Hg₃ZnSeSTe₂ in Amm2 by DFT (LDA) → cell volume (16 atoms) 453.6 Å³
Zr₃O₃N₂ in Cmcm by HSE06+D3 → cell volume (Z = 4) 445.1 Å³, volume per atom 13.91 Å³
SnV4CGe4 in I-4m2 by DFT (r2SCAN) → cell volume 409.5 Å³, number of atoms in the cell 20, volume per atom 20.48 Å³
LuRuB₂ in Pnma by DFT (r2SCAN) → cell volume 190.6 Å³, number of atoms in the cell 16, volume per atom 11.91 Å³